First-principles data

crystal, space group, theory, result
LaCO, C2/m, SevenNet-l3i5 (machine-learned potential), volume of the unit cell (12 atoms) 207.9 Å³
NaSr₂AcTeSe₃, Pm, r2SCAN, unit cell volume 257.5 Å³; number of formula units Z 1; volume per atom 32.19 Å³
P₃O₄Br, P4/mmm, PBEsol+D3, unit-cell volume (Z = 1) 95.70 Å³
Y₆Fe₂Zn, Immm, r2SCAN, unit-cell volume 918.4 Å³; number of formula units Z 4
La₃Au₃Bi₂SbH₃, R3, HSE06, volume of the conventional unit cell (hexagonal axes) 777.9 Å³; number of formula units Z 3
Cs₂Pd₃Se₅, R3̄m, HSEsol, conventional cell volume (hexagonal axes) 879.3 Å³; number of formula units Z 3; volume per atom 29.31 Å³
Ac2NiCoO6, R-3, r2SCAN+U, "cell volume (hexagonal axes, 30 atoms) 359.4 Å³; volume per atom 11.98 Å³"
B6N3AsP2, P31m, PET-OMat-S (machine-learned potential), conventional cell volume 109.7 Å³; number of formula units Z 1
ZnAlAsSe, R3m, vdW-DF3-opt2, cell volume (hexagonal axes) 276.2 Å³; number of atoms in the cell 12
trinickel boride (Ni₃B), Pnma, PBE, unit cell volume (16 atoms) 151.4 Å³
CoTi, Pm3̄m, PBEsol, unit cell volume (2 atoms) 25.43 Å³; volume per atom 12.71 Å³
Ti₃W₃SiGe₂, P6̄2m, revPBE, cell volume 142.6 Å³; number of formula units Z 1
Be₃ZnS₃Se, P3m1, r2SCAN+SOC, unit cell volume (Z = 1) 131.3 Å³
Fe₆CoAu₂, P4/nmm, r2SCAN, cell volume V 233.8 Å³; number of atoms in the cell 18; volume per atom 12.99 Å³
In₉Ga₃Se₉TeS₂, P31m, PBE+D3(BJ), conventional cell volume 673.5 Å³; number of atoms in the cell 24
WMo₃Se₃Te₅, P3m1, rev-vdW-DF2, unit-cell volume 281.8 Å³; number of atoms in the cell 12; volume per atom 23.48 Å³
Li₂CaSiS₄, I4̄2m, r2SCAN, unit cell volume (16 atoms) 309.3 Å³; volume per atom 19.33 Å³
SrCaZn2Cl8, I-4, PBEsol+D3(BJ), unit cell volume 549.8 Å³; number of formula units Z 2
SrRh₂Ge₂, I4/mmm, r2SCAN, unit cell volume (Z = 2) 190.7 Å³
Cu₂GeSeS₂, Cc, r2SCANh, cell volume V (24 atoms) 461.3 Å³; volume per atom 19.22 Å³
Hf₂ZrGe₃Sb₂Te, Pnma, r2SCAN+rVV10, unit cell volume (Z = 4) 755.6 Å³; volume per atom 20.99 Å³
distorted 1T-niobium ditelluride, -, PBEsol, volume of the unit cell 454.9 Å³; number of atoms in the cell 18
Pd₅AuInBi, Immm, PBEsol, cell volume 265.0 Å³; number of atoms in the cell 16
CaPb₂TeO₆, Fm3̄m, PBE, unit-cell volume (40 atoms) 584.4 Å³